DFT results

We ran r2SCAN+rVV10 on monoclinic barium silver thorium selenide Ba2Ag2ThSe5 (C2/m, monoclinic) and found that its volumetric mass density is 6.51 g cm⁻³, its E_hull (compound itself excluded from the hull) is -7 meV per atom and its crystal binding energy relative to isolated atoms is 4.71 eV per atom.
We ran r2SCAN+DMFT at 600 K with a fixed double counting on cubic hafnium manganese ruthenium oxide Hf3Mn2RuO (F-43m, cubic) (double counting: fixed, bands: r2scan, kelvin: 600) and found that its minimum of the magnetic-ion character at the VBM and at the CBM (DMFT, 0 if gapless or if the gap is set by a wide band) is 0.00 %.
We ran hybrid DFT (HSE06) on rhombohedral yttrium scandium phosphide Y3ScP4 (R-3m, rhombohedral) and found that its calculated bandgap energy is 0.00 eV.
When amorphous Sn0.64Zr0.3Zn0.06O1.94 is calculated with r2SCAN+rVV10 (remark: a learned potential made the glass), the site-averaged O Born charge is -2.22 e, the site-averaged Sn Born charge is 4.16 e, the site-averaged Zn Born charge is 2.28 e and the site-averaged Zr Born charge is 5.03 e.
We ran PBE0-1/3 on rhombohedral Co4AsP3SeS3 (R3, rhombohedral) and found that its calculated bandgap energy is 3.07 eV.
We ran DFT (r2SCAN) on orthorhombic intermetallic PtSn (Pnma, orthorhombic) and found that its calculated bandgap energy is 0.00 eV. In experiments on PtSn (B8_1, P63/mmc), the band gap is 0 eV (a metal, no gap).
We ran DFT (PBEsol) on cubic intermetallic Mo6SnPt (Pm-3, cubic) and found that its mean atomic volume is 15.7 Å3/atom.
We ran DFT (PBEsol) on Ga substituting for Al in LaAlO3 (Imma) (1 in 12) and found that its substitutional energy is 3.27 eV.
When ScGa2AlN4 (Pm) (+6.75% shear strain between [100] and [010]) is calculated with DFT (r2SCAN) (remark: doubtful), the directionally averaged hole effective mass (harmonic mean) is 1.316 m_0.
We ran DFT (r2SCAN) on cubic intermetallic La12Co6Ga (Im-3, cubic) and found that its modulus of the cobalt nuclear quadrupole coupling e²Qq/h is 32.1 MHz, its highest Co NQR frequency is 6.88 MHz, its EFG tensor eigenvalue Vzz for Ga is -0.06 ×10²¹ V/m², its Ga-site field-gradient asymmetry parameter is 0.02, its modulus of the gallium nuclear quadrupole coupling e²Qq/h is 0.262 MHz and its highest Ga NQR frequency is 0.131 MHz.
We ran hybrid DFT (HSE06) on tetragonal CePdAsO (P4/nmm, tetragonal) and found that its magnitude of the largest Ce magnetic moment within atomic spheres is 0.91 Bohr magnetons.
When a titanium–zirconium defect pair (Ti_Hf–Zr_Hf) in polar orthorhombic HfO2 (Pca2_1, orthorhombic) is calculated with hybrid DFT (HSE06), the E_bind (Ti_Hf (q = +1) + Zr_Hf (q = 0) -> (Ti_Hf-Zr_Hf) (q = +1), isolated defects minus complex) is 0.03 eV, the E_bind (Ti_Hf (q = 0) + Zr_Hf (q = 0) -> (Ti_Hf-Zr_Hf) (q = 0), isolated defects minus complex) is 0.01 eV, the E_bind (Ti_Hf (q = -1) + Zr_Hf (q = 0) -> (Ti_Hf-Zr_Hf) (q = -1), isolated defects minus complex) is 0.02 eV and the E_bind (Ti_Hf (q = -2) + Zr_Hf (q = 0) -> (Ti_Hf-Zr_Hf) (q = -2), isolated defects minus complex) is 0.05 eV.
When orthorhombic tantalum molybdenum telluride TaMoTe4 (Amm2, orthorhombic) is calculated with revTPSS (remark: doubtful: it includes the strain energy of another functional's geometry), the formation energy is -0.31 eV per atom.
We ran r2SCAN with HSE06 band edges on a substitutional chromium impurity at the copper site (Cr_Cu) in 2H-CuAlO2 (under the most favorable growth conditions for the defect) and found that its energy of defect formation with the Fermi level at the gap centre is 3.43 eV.
We ran DFT (PBEsol) on orthorhombic GeS (Pnma) and found that its formation energy is -0.30 eV per atom. As measured, GeS (Pnma) has a formation enthalpy of -69 kJ/mol (orthorhombic).
When hole carriers in monoclinic TmMoO4Cl (C2/m, monoclinic) is calculated with r2SCAN + SOC, the Seebeck coefficient at 600 K and a carrier concentration of 1e+18 cm⁻³ is 750 uV/K, the Seebeck coefficient at 600 K and a carrier concentration of 1e+19 cm⁻³ is 551 uV/K, the Seebeck coefficient at 600 K and a carrier concentration of 1e+20 cm⁻³ is 352 uV/K and the Seebeck coefficient at 600 K and a carrier concentration of 1e+21 cm⁻³ is 144 uV/K.
When rhombohedral intermetallic La3Pt7Pd2 (R-3m, rhombohedral) is calculated with PET-OMat-S (machine-learned potential), the mean atomic volume is 19.6 Å3/atom.
When rhombohedral intermetallic Zr2Fe3Ir (R-3m, rhombohedral) is calculated with r2SCAN+DMFT at 600 K with a fixed double counting, paramagnetic, from the conductivity under 0.5 eV, the DMFT plasma frequency from the optical conductivity below 0.5 eV is 4.36 eV.
When HfZrPd2Cu2In2 (P-4m2) is calculated with DFT (r2SCAN) (remark: metallic, and in good metals electrons carry most of the heat), the K/G is 3.33, the longitudinal sound velocity is 4.43 km s⁻¹, the transverse sound velocity is 2.05 km s⁻¹, the average acoustic velocity is 2.31 km s⁻¹, the Debye temperature TD is 268 K and the glass limit of κ_lat is 0.72 W m⁻¹ K⁻¹.
When tetragonal USiS (P4/nmm, tetragonal) ((001) biaxial strain, ε = +1.6%) is calculated with DFT-LDA, the density of states within about 0.2 eV of the Fermi energy is 1.723 states/eV per atom, the spin polarisation near the Fermi level is 57.42 %, the largest atomic spin magnetic moment is 1.295 Bohr magnetons, the energy relative to the unstrained structure is 10.16 meV per atom and the avg. in-plane stress (+ = tension) is 5.344 GPa.
We ran hybrid DFT (HSE06) on a (110) slab of orthorhombic Al2NP (Pmc2_1, orthorhombic) (6.0 Å thin film) and found that its E_vac − E_VBM is 6.07 eV.
When rhombohedral CrNb3(PO4)6 (R3, rhombohedral) is calculated with r2SCAN+U, the phonon contribution to the Helmholtz free energy (T = 50 K) is 94 meV per atom, the phonon contribution to the Helmholtz free energy (T = 100 K) is 93 meV per atom, the phonon contribution to the Helmholtz free energy (T = 200 K) is 86 meV per atom, the phonon contribution to the Helmholtz free energy (T = 298 K) is 73 meV per atom, the phonon contribution to the Helmholtz free energy (T = 600 K) is 1 meV per atom and the phonon contribution to the Helmholtz free energy (T = 1000 K) is -144 meV per atom.
We ran DFT (r2SCAN) on monoclinic LiEuAsS3 (P2_1/c, monoclinic) and found that its real part of the dielectric function at 633 nm is 6.9 and its imaginary permittivity ε″ at 633 nm is 1.1.
When MgZn3O4 (Amm2) is calculated with rev-vdW-DF2, the mean atomic volume is 12.7 Å3/atom.